Task: estimate the r2SCAN+SOC result for CaLaGaPb (#38).
Answer: N(E) within ~0.2 eV of E_F 0.499 states/eV per atom and mean carrier speed at the Fermi energy 3.313 10⁵ m/s

Q: What does r2SCAN give for LaCuO3 (#167) (-1% uniaxial strain along [0001])?
A: The N(E) within ~0.2 eV of E_F is 0.252 states/eV per atom, the E(ε) − E(0) is 0.882 meV atom⁻¹ and the uniaxial stress (tension positive) is -2.210 GPa.

Q: What does rev-vdW-DF2 give for the (0001) surface of Pd3In (#194) (20.4 Å film)?
A: The N(E) within ~0.2 eV of E_F is 0.841 states/eV per atom.

Q: What does rMS-RPBEl give for MoReS3Te (P3m1)?
A: The N(E) within ~0.2 eV of E_F is 0.391 states/eV per atom.

Q: What does PBEsol give for Mo7RhNi2 (#156)?
A: The N(E) within ~0.2 eV of E_F is 1.018 states/eV per atom.

Task: estimate the PBEsol result for Pt3Rh (#221) (at 4 GPa).
Answer: N(E) within ~0.2 eV of E_F 1.759 states/eV per atom and mean carrier speed at the Fermi energy 3.268 10⁵ m/s

Task: estimate the r2SCAN result for Hf2Pt2Co2ZnGa (#115).
Answer: N(E) within ~0.2 eV of E_F 0.233 states/eV per atom, spin polarization near E_F 95.36 % and largest local spin magnetic moment μ_spin 1.564 μB

Task: estimate the WC result for TaNbWRu3 (#6).
Answer: N(E) within ~0.2 eV of E_F 0.455 states/eV per atom

Task: estimate the HISS result for RuRh2 (#164).
Answer: N(E) within ~0.2 eV of E_F 0.741 states/eV per atom and mean carrier speed at the Fermi energy 7.402 10⁵ m/s

Task: estimate the LDA+U result for SrRhGa (#129).
Answer: N(E) within ~0.2 eV of E_F 0.310 states/eV per atom

Task: estimate the r2SCAN+SOC result for Pt2AgAuGa4 (Pm).
Answer: N(E) within ~0.2 eV of E_F 0.251 states/eV per atom

Q: What does LDA give for TiAl7 (#225) (+2% biaxial strain in the (001) plane, other dimensions held)?
A: The N(E) within ~0.2 eV of E_F is 0.669 states/eV per atom, the E(ε) − E(0) is 8.121 meV atom⁻¹ and the direction-averaged in-plane stress σ_ip (positive for tension) is 4.084 GPa.

Q: What does HSE12s+SOC give for WCu2In (#123)?
A: The N(E) within ~0.2 eV of E_F is 0.268 states/eV per atom and the mean carrier speed at the Fermi energy is 7.011 10⁵ m/s.

Task: estimate the HSE06 result for Mg2ScPt3 (P4/mmm).
Answer: N(E) within ~0.2 eV of E_F 0.230 states/eV per atom

Task: estimate the HSE06 result for ZrCoNi (#63) (on the lattice of TaCoNi).
Answer: N(E) within ~0.2 eV of E_F 0.495 states/eV per atom, Hill-averaged shear modulus G_H 71.08 GPa, aggregate Young's modulus Y (VRH) 195.4 GPa, VRH Poisson's ratio 0.375, longitudinal sound velocity v_l (polycrystalline) 6.232 km/s and shear sound speed (polycrystalline) 2.789 km/s

Task: estimate the vdW-DF-cx result for a (100) film of Ti2ZnAl3 (about 8 Å thick (on the ordered crystal's own axes)).
Answer: N(E) within ~0.2 eV of E_F 0.639 states/eV per atom

As measured, unstrained Mn4N (Pm-3m) has an ordered moment of 3.8 μB (for Mn, 1a site).
Task: estimate the HSE06 result for tetramanganese nitride (Mn4N) (#221) (-0.8% uniaxial strain along [111]).
Answer: N(E) within ~0.2 eV of E_F 0.516 states/eV per atom, spin polarization near E_F -82.15 % and largest local spin magnetic moment μ_spin 4.181 μB

Task: estimate the HSEsol result for tungsten diphosphide (WP2) (#12) (+3% uniaxial strain along [100]).
Answer: N(E) within ~0.2 eV of E_F 0.175 states/eV per atom, E(ε) − E(0) 16.76 meV atom⁻¹ and uniaxial stress (tension positive) 12.24 GPa

Q: What does HISS+SOC give for La4Cr4SeS (#12) (remark: not the ground state; doubtful)?
A: The N(E) within ~0.2 eV of E_F is 0.342 states/eV per atom.

Task: estimate the r2SCAN+D3(BJ)+SOC result for Mg3Lu4Al (#123) (+1.2% biaxial strain in the (001) plane).
Answer: N(E) within ~0.2 eV of E_F 0.711 states/eV per atom, E(ε) − E(0) 1.334 meV atom⁻¹ and direction-averaged in-plane stress σ_ip (positive for tension) 0.799 GPa

Q: What does vdW-DF3-opt1 give for PdPtGe (#186)?
A: The N(E) within ~0.2 eV of E_F is 0.339 states/eV per atom.

Q: What does r2SCAN give for Sc4BiSb3 (Cmmm)?
A: The N(E) within ~0.2 eV of E_F is 0.146 states/eV per atom.

Task: estimate the r2SCAN+SOC result for BaPtZn2Sn (#107).
Answer: N(E) within ~0.2 eV of E_F 0.429 states/eV per atom

Task: estimate the HSE12s result for ZrHfZn4 (F-43m) (on the lattice of ZrTiZn4).
Answer: N(E) within ~0.2 eV of E_F 1.092 states/eV per atom